Calculated properties

According to LDA, Pt4CuAgGa2 in Cmmm (remark: doubtful: it includes the strain energy of another functional's geometry) has an excess enthalpy over a mechanical mixture of I4/mmm Pt2CuGa and I4/mmm Pt2AgGa of 11.07 meV per atom.